DFT results

r²SCAN+rVV10 predicts that orthorhombic CsCuUTe3 (Cmcm, no. 63) has a volume per atom of 35 Å³/atom. r²SCAN+rVV10 predicts that In3Te (Pmmn) has a volume per atom of 28 Å³/atom. r2SCAN gives monoclinic Y2RhSi2 (C2/m, no. 12) a volume per atom of 20 Å³/atom. r²SCAN+rVV10 gives Ba2ScZrS6 (P21/c) a volume per atom of 25 Å³/atom. PBEsol predicts that tetragonal Mn4Al3GaGe4 (I4mm, no. 107) has a volume per atom of 14 Å³/atom. r2SCAN predicts that monoclinic Zr4CoCuAs2 (Pm, no. 6) has a volume per atom of 18 Å³/atom. r2SCAN predicts that orthorhombic Au4Sb (Imma, no. 74) has a volume per atom of 19 Å³/atom. r²SCAN+rVV10 predicts that monoclinic AlSe (C2/m, no. 12) has a volume per atom of 25 Å³/atom.